First-principles data

GGA-PBEsol gives tetragonal Pt2AuIn (I4/mmm) a cell volume V (Z = 2) of 131.7 Å³. rev-vdW-DF2 gives trigonal Sn2PtS4Se2 (P-3m1) a unit-cell volume of 200.3 Å³, a number of formula units Z of 1 and a volume per atom of 22.25 Å³. r²SCAN predicts that monoclinic Ba3LaPt2O9 (C2/c) has a conventional cell volume of 945.6 Å³, a number of formula units Z of 4 and a volume per atom of 15.76 Å³. GGA-PBEsol gives tetragonal RbKHfCl6 (I-4) a unit-cell volume of 510.6 Å³ and a number of formula units Z of 2. r²SCAN gives orthorhombic GaAlBSb3 (C2221) a volume of the unit cell (24 atoms) of 599.8 Å³ and a volume per atom of 24.99 Å³. r²SCAN gives monoclinic HfRu2NiSi4 (Pm) a unit cell volume of 114.7 Å³ and a number of atoms in the cell of 8. SevenNet-0 (machine-learned potential) gives Li2Ga2S3O (Pc) a conventional cell volume (16 atoms) of 287.2 Å³. r²SCAN gives monoclinic Pd2Pt5Zn2 (C2/m) a volume of the unit cell (Z = 2) of 266.0 Å³. r²SCAN predicts that orthorhombic LaRh (Cmcm) has a volume of the conventional unit cell (Z = 4) of 189.0 Å³ and a volume per atom of 23.62 Å³. GGA-PBEsol predicts that tetragonal ScTiRu6B (P42/mmc) has a unit-cell volume (18 atoms) of 244.4 Å³. r²SCAN gives B2 TiRu (Pm-3m) a conventional cell volume of 28.92 Å³ and a number of atoms in the cell of 2. MACE-MPA-0 (machine-learned potential) gives monoclinic barium disulfide (BaS2) (C2/c) a conventional cell volume of 367.9 Å³ and a number of formula units Z of 4. r²SCAN gives monoclinic Li2MgPt2O6 (C2/m) a conventional cell volume (Z = 2) of 231.2 Å³. r²SCAN gives tetragonal AgAl (P4/mmm) a unit cell volume of 132.8 Å³, a number of formula units Z of 4 and a volume per atom of 16.60 Å³. MACE-MPA-0 (machine-learned potential) predicts that monoclinic BaGaP2O8 (C2/m) has a volume of the unit cell (Z = 2) of 343.5 Å³. r2SCAN+rVV10 gives monoclinic C16H32N2O9 (C2) a unit cell volume (118 atoms) of 827.2 Å³. PET-OMat-S (machine-learned potential) gives monoclinic AuNi3Sn3 (Cm) a volume of the conventional unit cell of 247.2 Å³ and a number of formula units Z of 2. r2SCAN+rVV10 gives Na2CuBe3P3 (Cmcm) a volume of the conventional unit cell of 586.1 Å³ and a number of formula units Z of 4. HISS predicts that hexagonal Mg2CoAl (P63/mmc) has a volume of the unit cell (8 atoms) of 129.9 Å³. r²SCAN gives tetragonal Pb4ZnS5 (I4) a unit cell volume of 499.4 Å³, a number of formula units Z of 2 and a volume per atom of 24.97 Å³. rev-vdW-DF2 predicts that rhombohedral Sb2Se2S (R-3m) has a conventional cell volume (hexagonal axes, 15 atoms) of 391.9 Å³ and a volume per atom of 26.13 Å³. r²SCAN gives orthorhombic Y2NiSn6 (Cmmm) a conventional cell volume of 436.0 Å³, a number of atoms in the cell of 18 and a volume per atom of 24.22 Å³. AM05 gives monoclinic Li2BaSnSTeSe2 (Cm) a unit cell volume of 448.5 Å³, a number of atoms in the cell of 16 and a volume per atom of 28.03 Å³. GGA-PBEsol gives hexagonal titanium dioxide (TiO2) (P6222) a conventional cell volume (Z = 3) of 177.6 Å³ and a volume per atom of 19.73 Å³. PET-OMat-S (machine-learned potential) gives trigonal HfTaZr (P3m1) a conventional cell volume of 63.01 Å³, a number of formula units Z of 1 and a volume per atom of 21.00 Å³. MACE-MPA-0 (machine-learned potential) gives tetragonal Pt2RhAl (P4/mmm) a unit cell volume of 58.99 Å³, a number of formula units Z of 1 and a volume per atom of 14.75 Å³. non-SCC DFTB (tight binding) gives Si2C (I41/amd) a unit cell volume (Z = 4) of 189.6 Å³ and a volume per atom of 15.80 Å³. r2SCAN+rVV10 predicts that monoclinic CdGaBrCl4 (C2/m) has a unit cell volume (28 atoms) of 949.2 Å³. MACE-MPA-0 (machine-learned potential) gives GaNbSi2 (P21) a conventional cell volume of 120.5 Å³, a number of atoms in the cell of 8 and a volume per atom of 15.06 Å³. PET-OMat-S (machine-learned potential) predicts that monoclinic Ta3NbC (C2/m) has a unit cell volume of 316.6 Å³, a number of atoms in the cell of 20 and a volume per atom of 15.83 Å³. r²SCAN predicts that orthorhombic TiCo2PtAl2 (Amm2) has a unit cell volume of 157.6 Å³ and a number of atoms in the cell of 12. r²SCAN gives orthorhombic HgCdSe2 (Pmc21) a unit cell volume of 233.8 Å³, a number of formula units Z of 2 and a volume per atom of 29.22 Å³.